Simulation summary

Formula & Space group & Method & Result \\
\hline
Y$_8$CN$_3$S$_4$ & R-3m & DFT-r2SCAN & mean Bader basin volume (Y) 14.2 Å³; mean Bader basin volume (C) 20.0 Å³; mean Bader basin volume (N) 17.6 Å³; mean Bader basin volume (S) 25.4 Å³ \\
BiPS4 & Ibca & r2SCAN+rVV10 & mean Bader basin volume (Bi) 21.9 Å³; mean Bader basin volume (P) 10.3 Å³; mean Bader basin volume (S) 27.7 Å³ \\
Sr7Y6F31 & R3 & DFT-r2SCAN & mean Bader basin volume (Sr) 15.8 Å³; mean Bader basin volume (Y) 12.5 Å³; mean Bader basin volume (F) 13.0 Å³ \\
C$_7$H$_3$Li$_2$NO$_4$ & C2/c & r2SCAN+rVV10 & mean Bader basin volume (Li) 3.1 Å³; mean Bader basin volume (C) 8.6 Å³; mean Bader basin volume (O) 17.4 Å³; mean Bader basin volume (N) 16.5 Å³; mean Bader basin volume (H) 6.2 Å³ \\
V$_5$MnRu$_4$ & P4/mmm & DFT-r2SCAN & mean Bader basin volume (V) 9.7 Å³; mean Bader basin volume (Mn) 14.1 Å³; mean Bader basin volume (Ru) 17.8 Å³ \\
K$_3$YAs$_2$O$_6$ & P-3m1 & DFT-r2SCAN & mean Bader basin volume (K) 19.2 Å³; mean Bader basin volume (Y) 12.3 Å³; mean Bader basin volume (As) 21.1 Å³; mean Bader basin volume (O) 15.9 Å³ \\
C$_8$H$_6$O$_6$Pb & P-1 & r2SCAN+rVV10 & mean Bader basin volume (Pb) 21.8 Å³; mean Bader basin volume (H) 3.4 Å³; mean Bader basin volume (C) 8.2 Å³; mean Bader basin volume (O) 15.8 Å³ \\
K$_2$PuSnTe$_4$ & P2/m & r2SCAN+rVV10 & mean Bader basin volume (K) 22.7 Å³; mean Bader basin volume (Pu) 23.2 Å³; mean Bader basin volume (Sn) 24.2 Å³; mean Bader basin volume (Te) 48.5 Å³ \\
La$_2$Pt$_3$AgZn$_4$ & P-4m2 & DFT-r2SCAN & mean Bader basin volume (La) 21.7 Å³; mean Bader basin volume (Pt) 25.3 Å³; mean Bader basin volume (Ag) 19.5 Å³; mean Bader basin volume (Zn) 14.2 Å³ \\
NaAlSe$_2$ & I4/mcm & DFT-r2SCAN & mean Bader basin volume (Na) 10.3 Å³; mean Bader basin volume (Al) 6.1 Å³; mean Bader basin volume (Se) 38.0 Å³ \\
Cs$_3$Mn$_4$P$_{12}$O$_{36}$ & Cm & r2SCAN+U & mean Bader basin volume (Cs) 36.9 Å³; mean Bader basin volume (Mn) 9.5 Å³; mean Bader basin volume (P) 2.9 Å³; mean Bader basin volume (O) 16.7 Å³ \\
Nb$_2$VIn & P4/mmm & DFT-r2SCAN & mean Bader basin volume (Nb) 18.1 Å³; mean Bader basin volume (V) 12.8 Å³; mean Bader basin volume (In) 21.8 Å³ \\
Zr$_6$CuSe$_2$ & P-62m & DFT-r2SCAN & mean Bader basin volume (Zr) 18.2 Å³; mean Bader basin volume (Cu) 19.4 Å³; mean Bader basin volume (Se) 24.3 Å³ \\
YAuSi & P-6m2 & DFT-r2SCAN & mean Bader basin volume (Y) 15.5 Å³; mean Bader basin volume (Au) 27.7 Å³; mean Bader basin volume (Si) 19.2 Å³ \\
Na$_2$LiBiBr$_6$ & R3 & r2SCAN+rVV10 & mean Bader basin volume (Na) 9.4 Å³; mean Bader basin volume (Li) 4.0 Å³; mean Bader basin volume (Bi) 21.9 Å³; mean Bader basin volume (Br) 41.4 Å³ \\
Pd$_2$TiSi & Cmcm & DFT-r2SCAN & mean Bader basin volume (Pd) 18.2 Å³; mean Bader basin volume (Ti) 10.6 Å³; mean Bader basin volume (Si) 12.4 Å³ \\
KCmO$_2$ & R-3m & DFT-r2SCAN & mean Bader basin volume (K) 19.2 Å³; mean Bader basin volume (Cm) 17.9 Å³; mean Bader basin volume (O) 16.0 Å³ \\
Rb$_2$IrH$_7$ & C2/c & DFT-r2SCAN & mean Bader basin volume (Rb) 29.6 Å³; mean Bader basin volume (Ir) 20.1 Å³; mean Bader basin volume (H) 10.0 Å³ \\
La$_8$NiRuRh$_2$ & P2/m & DFT-r2SCAN & mean Bader basin volume (La) 31.7 Å³; mean Bader basin volume (Ni) 30.6 Å³; mean Bader basin volume (Ru) 35.9 Å³; mean Bader basin volume (Rh) 35.4 Å³ \\
Ca2Zn17 & R-3m & DFT-r2SCAN & mean Bader basin volume (Ca) 13.9 Å³; mean Bader basin volume (Zn) 16.0 Å³ \\
MoFe$_4$Pt & F-43m & DFT-r2SCAN & mean Bader basin volume (Mo) 14.6 Å³; mean Bader basin volume (Fe) 10.8 Å³; mean Bader basin volume (Pt) 19.0 Å³ \\
LiAcOI$_2$ & P4/nmm & r2SCAN+rVV10 & mean Bader basin volume (Li) 4.3 Å³; mean Bader basin volume (Ac) 23.3 Å³; mean Bader basin volume (O) 14.3 Å³; mean Bader basin volume (I) 48.3 Å³ \\
CaRh$_2$P$_2$ & P-3m1 & DFT-r2SCAN & mean Bader basin volume (Ca) 13.1 Å³; mean Bader basin volume (Rh) 18.4 Å³; mean Bader basin volume (P) 19.0 Å³ \\
BaCaAuSi$_3$ & Fmmm & DFT-r2SCAN & mean Bader basin volume (Ba) 25.6 Å³; mean Bader basin volume (Ca) 15.4 Å³; mean Bader basin volume (Au) 29.7 Å³; mean Bader basin volume (Si) 24.4 Å³ \\
Hf(SeO3)2 & R3 & r2SCAN+rVV10 & mean Bader basin volume (Hf) 10.2 Å³; mean Bader basin volume (Se) 15.7 Å³; mean Bader basin volume (O) 15.6 Å³ \\
Ca$_3$Ni$_4$Zn$_4$ & I-43m & DFT-r2SCAN & mean Bader basin volume (Ca) 14.7 Å³; mean Bader basin volume (Ni) 16.6 Å³; mean Bader basin volume (Zn) 21.6 Å³ \\
BaCd(SeO$_3$)$_2$ & Pnma & DFT-r2SCAN & mean Bader basin volume (Ba) 24.1 Å³; mean Bader basin volume (Cd) 15.8 Å³; mean Bader basin volume (Se) 16.5 Å³; mean Bader basin volume (O) 14.9 Å³ \\
Rb$_3$Y$_3$NpSe$_8$ & R-3m & r2SCAN+rVV10 & mean Bader basin volume (Rb) 28.8 Å³; mean Bader basin volume (Y) 15.3 Å³; mean Bader basin volume (Np) 20.3 Å³; mean Bader basin volume (Se) 39.0 Å³ \\
Zr$_2$Zn$_3$In$_3$ & Pmmm & DFT-r2SCAN & mean Bader basin volume (Zr) 16.2 Å³; mean Bader basin volume (Zn) 17.8 Å³; mean Bader basin volume (In) 22.3 Å³ \\
LaCo$_6$Zn$_6$ & Immm & DFT-r2SCAN & mean Bader basin volume (La) 19.6 Å³; mean Bader basin volume (Co) 13.3 Å³; mean Bader basin volume (Zn) 13.8 Å³ \\
CsCrP$_2$Se$_4$S$_3$ & C2 & r2SCAN+rVV10 & mean Bader basin volume (Cs) 37.6 Å³; mean Bader basin volume (Cr) 10.5 Å³; mean Bader basin volume (P) 12.8 Å³; mean Bader basin volume (Se) 32.7 Å³; mean Bader basin volume (S) 28.9 Å³ \\
RbCrOsO$_6$ & P312 & DFT-r2SCAN & mean Bader basin volume (Rb) 27.0 Å³; mean Bader basin volume (Cr) 7.2 Å³; mean Bader basin volume (Os) 9.4 Å³; mean Bader basin volume (O) 15.0 Å³ \\